Calculated properties

BEEF-vdW run on Cr2Pt2AgAu3 in Fmmm finished: unit-cell volume (Z = 4) = 544.5 Å³
r2SCAN+rVV10 run on triclinic C₁₁H₁₂FIN₄O₃ in P1 finished: unit-cell volume = 311.0 Å³, number of atoms in the cell = 32
r2SCAN run on body-centered cubic vanadium finished: unit-cell volume = 26.51 Å³, number of atoms in the cell = 2
PET-OMat-S (machine-learned potential) run on tetragonal In₂PdZr in P4/mmm finished: unit-cell volume (Z = 1) = 80.24 Å³
r2SCAN run on rhombohedral NiV₃Ti₂ in R3̄m finished: unit-cell volume (hexagonal axes) = 253.4 Å³, number of formula units Z = 3
r2SCAN run on orthorhombic ZnCu₅Pd₆ in Cmmm finished: unit-cell volume (Z = 2) = 319.7 Å³
r2SCANh run on α-germanium telluride finished: unit-cell volume (hexagonal axes) = 168.8 Å³, number of formula units Z = 3, volume per atom = 28.13 Å³
vdW-DF-cx run on rhombohedral AuPd in R3̄m finished: unit-cell volume (hexagonal axes) = 96.17 Å³, number of formula units Z = 3, volume per atom = 16.03 Å³
PBE run on tetragonal lithium iron arsenide (LiFeAs) in P4/nmm finished: unit-cell volume (Z = 2) = 87.73 Å³
PBE run on tetragonal Ge₅C in I4̄m2 finished: unit-cell volume = 236.0 Å³, number of formula units Z = 2
r2SCAN run on trigonal Bi₂Zn₂LiK in P3̄m1 finished: unit-cell volume = 161.3 Å³, number of formula units Z = 1, volume per atom = 26.88 Å³
PBEsol run on rhombohedral Ni₃Co₆WTi₂ in R3m finished: unit-cell volume (hexagonal axes) = 401.0 Å³, number of atoms in the cell = 36
PET-OMAD-S (machine-learned potential) run on ZrV2N in Cmmm finished: unit-cell volume (Z = 2) = 104.2 Å³
r2SCAN+rVV10 run on rhombohedral VCr₃GaTe₈ in R3m finished: unit-cell volume (hexagonal axes, Z = 3) = 1043 Å³, volume per atom = 26.74 Å³
PBE run on Sc2TaNbN4 in P3m1 finished: unit-cell volume = 175.4 Å³, number of formula units Z = 2
PET-OMat-S (machine-learned potential) run on tetragonal Al₆TaTi in P4/mmm finished: unit-cell volume = 127.1 Å³, number of formula units Z = 1
PBEsol run on Ti2P4Te in P-6m2 finished: unit-cell volume (7 atoms) = 167.1 Å³, volume per atom = 23.87 Å³
r2SCAN run on orthorhombic MnAc₃Si₅ in Fdd2 finished: unit-cell volume = 1731 Å³, number of atoms in the cell = 72
PET-OMAD-S (machine-learned potential) run on tetragonal Ag₂MgGeSe₄ in I4̄2m finished: unit-cell volume (Z = 2) = 404.2 Å³
r2SCAN run on trigonal Ni₁₅LiSi₆Te₆ in P3̄1m finished: unit-cell volume = 431.8 Å³, number of atoms in the cell = 28, volume per atom = 15.42 Å³
r2SCAN run on rhombohedral Mo₄WNb₂ in R3m finished: unit-cell volume (hexagonal axes, 21 atoms) = 341.1 Å³, volume per atom = 16.24 Å³
r2SCAN run on orthorhombic Au₂MgCa₃ in Immm finished: unit-cell volume (12 atoms) = 316.7 Å³
PBEsol run on monoclinic silver diphosphide (AgP₂) in P2₁/c finished: unit-cell volume (12 atoms) = 219.2 Å³, volume per atom = 18.27 Å³
r2SCAN run on trigonal TlSbP₂O₈ in P3̄ finished: unit-cell volume (Z = 1) = 175.3 Å³